{"compound": "BaRuIrO6", "space_group": "P312", "method": "r2SCAN meta-GGA", "mean atomic spin moment of ruthenium including its induced spin density [Bohr magnetons]": 2.14, "mean atomic spin moment of iridium including its induced spin density [Bohr magnetons]": 1.15}
{"compound": "orthorhombic C2LaMn2", "space_group": "Fddd, orthorhombic", "method": "r2SCAN meta-GGA", "mean atomic spin moment of manganese including its induced spin density [Bohr magnetons]": 2.28}
{"compound": "triclinic MgCoCl4·8H2O", "space_group": "P-1, triclinic", "method": "r²SCAN+U+rVV10", "mean atomic spin moment of cobalt including its induced spin density [Bohr magnetons]": 3}
{"compound": "rhombohedral F6NiPd", "space_group": "R-3, rhombohedral", "method": "r²SCAN+U", "mean atomic spin moment of nickel including its induced spin density [Bohr magnetons]": 2}
{"compound": "tetragonal Bi2LaRh", "space_group": "P4/nmm, tetragonal", "method": "r2SCAN meta-GGA", "mean atomic spin moment of rhodium including its induced spin density [Bohr magnetons]": 0.49}
{"compound": "tetragonal AuCoLa2N", "space_group": "P4/mmm, tetragonal", "method": "r2SCAN meta-GGA", "mean atomic spin moment of cobalt including its induced spin density [Bohr magnetons]": 1.35}
{"compound": "monoclinic CoMnO6Sm2", "space_group": "P21/c, monoclinic", "method": "r²SCAN+U", "mean atomic spin moment of cobalt including its induced spin density [Bohr magnetons]": 3, "mean atomic spin moment of manganese including its induced spin density [Bohr magnetons]": 3}
{"compound": "orthorhombic Cu2GaNdO7Sr2", "space_group": "Ima2, orthorhombic", "method": "r2SCAN meta-GGA", "mean atomic spin moment of copper including its induced spin density [Bohr magnetons]": 0.64}
{"compound": "trigonal BaCoF6Sr", "space_group": "P-31c, trigonal", "method": "r²SCAN+U", "mean atomic spin moment of cobalt including its induced spin density [Bohr magnetons]": 3}
{"compound": "monoclinic MnO6Sr2Ta", "space_group": "C2/m, monoclinic", "method": "r²SCAN+U", "remark": "Some of its fitted couplings may be false, so none of these values can be relied on", "mean atomic spin moment of manganese including its induced spin density [Bohr magnetons]": 4}
{"compound": "monoclinic CrSSe", "space_group": "P21/m, monoclinic", "method": "r2SCAN meta-GGA", "mean atomic spin moment of chromium including its induced spin density [Bohr magnetons]": 2.25}
{"compound": "monoclinic BaCaGdO6Sb", "space_group": "C2/c, monoclinic", "method": "r2SCAN meta-GGA", "mean atomic spin moment of gadolinium including its induced spin density [Bohr magnetons]": 7}
{"compound": "monoclinic CoIrLa2O6", "space_group": "P21/c, monoclinic", "method": "r²SCAN+U", "mean atomic spin moment of cobalt including its induced spin density [Bohr magnetons]": 3, "mean atomic spin moment of iridium including its induced spin density [Bohr magnetons]": 1}
{"compound": "rhombohedral Ba2LaO6Ru", "space_group": "R-3, rhombohedral", "method": "r2SCAN meta-GGA", "mean atomic spin moment of ruthenium including its induced spin density [Bohr magnetons]": 2.92}
{"compound": "V6PdSn", "space_group": "Pm-3", "method": "r2SCAN meta-GGA", "remark": "The state that began with all its spins parallel has moments of quite other sizes, and lies 22 meV per spin above this order in r2SCAN, which is far less than in the model. So its spins don't follow the model, and none of these values can be relied on", "mean atomic spin moment of vanadium including its induced spin density [Bohr magnetons]": 1.47}
{"compound": "tetragonal Co4Si", "space_group": "I4/m, tetragonal", "method": "r2SCAN meta-GGA", "mean atomic spin moment of cobalt including its induced spin density [Bohr magnetons]": 1.59}